{"formula": "Ca4Ag2AuIn intermetallic", "sg": "R-3m", "xc": "DFT-r2SCAN", "R(450 nm) [%]": 40, "R(550 nm) [%]": 43, "R(633 nm) [%]": 69, "R(650 nm) [%]": 72}
{"formula": "SrCa3Pd intermetallic", "sg": "Pm-3m", "xc": "DFT-r2SCAN", "R(450 nm) [%]": 59, "R(550 nm) [%]": 67, "R(633 nm) [%]": 65, "R(650 nm) [%]": 66}
{"formula": "Sc8Ge3AsTe4", "sg": "R-3m", "xc": "DFT-r2SCAN", "R(450 nm) [%]": 39, "R(550 nm) [%]": 38, "R(633 nm) [%]": 45, "R(650 nm) [%]": 45}
{"formula": "Sc5Ni2 intermetallic", "sg": "C2/c", "xc": "DFT-r2SCAN", "R(450 nm) [%]": 47, "R(550 nm) [%]": 51, "R(633 nm) [%]": 54, "R(650 nm) [%]": 55}
{"formula": "HfTi3Cu2 intermetallic", "sg": "P4mm", "xc": "DFT-r2SCAN", "R(450 nm) [%]": 58, "R(550 nm) [%]": 60, "R(633 nm) [%]": 60, "R(650 nm) [%]": 60}
{"formula": "Mg3CuZn2 intermetallic", "sg": "Cmcm", "xc": "DFT-r2SCAN", "R(450 nm) [%]": 83, "R(550 nm) [%]": 80, "R(633 nm) [%]": 81, "R(650 nm) [%]": 82}
{"formula": "ZnGa3Sn intermetallic", "sg": "P2_1/m", "xc": "DFT-r2SCAN", "R(450 nm) [%]": 80, "R(550 nm) [%]": 81, "R(633 nm) [%]": 82, "R(650 nm) [%]": 82}
{"formula": "ZrPd15Sn4 intermetallic", "sg": "P4/mmm", "xc": "DFT-r2SCAN", "R(450 nm) [%]": 60, "R(550 nm) [%]": 65, "R(633 nm) [%]": 65, "R(650 nm) [%]": 65}
{"formula": "TaPd5Pt2 intermetallic", "sg": "Pbam", "xc": "DFT-r2SCAN", "R(450 nm) [%]": 61, "R(550 nm) [%]": 64, "R(633 nm) [%]": 66, "R(650 nm) [%]": 66}
{"formula": "HfCu3Si2 (hafnium copper silicide)", "sg": "C2/m", "xc": "DFT-r2SCAN", "R(450 nm) [%]": 50, "R(550 nm) [%]": 49, "R(633 nm) [%]": 49, "R(650 nm) [%]": 49}
{"formula": "W2Ni3Ir4 intermetallic", "sg": "C2/m", "xc": "DFT-r2SCAN", "R(450 nm) [%]": 61, "R(550 nm) [%]": 58, "R(633 nm) [%]": 59, "R(650 nm) [%]": 59}
{"formula": "Y2Pd6As3 (yttrium palladium arsenide)", "sg": "P-62m", "xc": "DFT-r2SCAN", "R(450 nm) [%]": 51, "R(550 nm) [%]": 56, "R(633 nm) [%]": 54, "R(650 nm) [%]": 54}
{"formula": "hcp Ru", "sg": "P63/mmc", "xc": "DFT-r2SCAN", "R(450 nm) [%]": 74, "R(550 nm) [%]": 72, "R(633 nm) [%]": 68, "R(650 nm) [%]": 68}
{"formula": "ScHf3Ge4 (scandium hafnium germanide)", "sg": "Pm", "xc": "DFT-r2SCAN", "R(450 nm) [%]": 44, "R(550 nm) [%]": 47, "R(633 nm) [%]": 51, "R(650 nm) [%]": 51}
{"formula": "Pd3RhTe2 (palladium rhodium telluride)", "sg": "Ibam", "xc": "DFT-r2SCAN", "R(450 nm) [%]": 45, "R(550 nm) [%]": 50, "R(633 nm) [%]": 58, "R(650 nm) [%]": 59}
{"formula": "Mg3PdCu2", "sg": "P4/mmm", "xc": "DFT-r2SCAN", "R(450 nm) [%]": 67, "R(550 nm) [%]": 79, "R(633 nm) [%]": 72, "R(650 nm) [%]": 75}
{"formula": "Ta2MnFe3 intermetallic", "sg": "P6_3/mmc", "xc": "DFT-r2SCAN", "R(450 nm) [%]": 57, "R(550 nm) [%]": 62, "R(633 nm) [%]": 61, "R(650 nm) [%]": 61}
{"formula": "GaSnBi2 intermetallic", "sg": "P4/mmm", "xc": "r2SCAN+rVV10", "R(450 nm) [%]": 77, "R(550 nm) [%]": 77, "R(633 nm) [%]": 77, "R(650 nm) [%]": 77}
{"formula": "HfGa2 intermetallic", "sg": "Imma", "xc": "DFT-r2SCAN", "R(450 nm) [%]": 54, "R(550 nm) [%]": 53, "R(633 nm) [%]": 55, "R(650 nm) [%]": 55}
{"formula": "La3Ni4Si2 (lanthanum nickel silicide)", "sg": "C2/m", "xc": "DFT-r2SCAN", "R(450 nm) [%]": 50, "R(550 nm) [%]": 50, "R(633 nm) [%]": 53, "R(650 nm) [%]": 54}
{"formula": "Pd2RhSb (palladium rhodium antimonide)", "sg": "F-43m", "xc": "DFT-r2SCAN", "R(450 nm) [%]": 44, "R(550 nm) [%]": 52, "R(633 nm) [%]": 61, "R(650 nm) [%]": 62}
{"formula": "Ba3Al2SnGe (barium aluminum tin germanide)", "sg": "Imm2", "xc": "DFT-r2SCAN", "R(450 nm) [%]": 45, "R(550 nm) [%]": 43, "R(633 nm) [%]": 41, "R(650 nm) [%]": 42}
{"formula": "Ba2Pd2Ag15 intermetallic", "sg": "R-3m", "xc": "DFT-r2SCAN", "R(450 nm) [%]": 54, "R(550 nm) [%]": 64, "R(633 nm) [%]": 71, "R(650 nm) [%]": 72}
{"formula": "PdPt5Sb2 (palladium platinum antimonide)", "sg": "Pbam", "xc": "DFT-r2SCAN", "R(450 nm) [%]": 58, "R(550 nm) [%]": 60, "R(633 nm) [%]": 58, "R(650 nm) [%]": 58}
{"formula": "Sc4IrCu2Ga intermetallic", "sg": "R-3m", "xc": "DFT-r2SCAN", "R(450 nm) [%]": 41, "R(550 nm) [%]": 42, "R(633 nm) [%]": 45, "R(650 nm) [%]": 46}
{"formula": "CaRh2PdGa4 intermetallic", "sg": "R-3m", "xc": "DFT-r2SCAN", "R(450 nm) [%]": 46, "R(550 nm) [%]": 54, "R(633 nm) [%]": 62, "R(650 nm) [%]": 63}
{"formula": "Pd3Al2 intermetallic", "sg": "P6_3/mmc", "xc": "DFT-r2SCAN", "R(450 nm) [%]": 59, "R(550 nm) [%]": 62, "R(633 nm) [%]": 62, "R(650 nm) [%]": 62}
{"formula": "Y2Sc2BCl5", "sg": "C2/m", "xc": "DFT-r2SCAN", "R(450 nm) [%]": 22, "R(550 nm) [%]": 27, "R(633 nm) [%]": 32, "R(650 nm) [%]": 32}
{"formula": "Ca3Pd2Au2 intermetallic", "sg": "C2/m", "xc": "DFT-r2SCAN", "R(450 nm) [%]": 38, "R(550 nm) [%]": 49, "R(633 nm) [%]": 59, "R(650 nm) [%]": 60}
{"formula": "Mg2SnN (magnesium tin nitride)", "sg": "R-3m", "xc": "DFT-r2SCAN", "R(450 nm) [%]": 61, "R(550 nm) [%]": 58, "R(633 nm) [%]": 63, "R(650 nm) [%]": 63}
{"formula": "VMoSe2S2", "sg": "P-6m2", "xc": "r2SCAN+rVV10", "R(450 nm) [%]": 39, "R(550 nm) [%]": 40, "R(633 nm) [%]": 42, "R(650 nm) [%]": 41}
{"formula": "YIr3Zn2 intermetallic", "sg": "P6/mmm", "xc": "DFT-r2SCAN", "R(450 nm) [%]": 56, "R(550 nm) [%]": 64, "R(633 nm) [%]": 68, "R(650 nm) [%]": 69}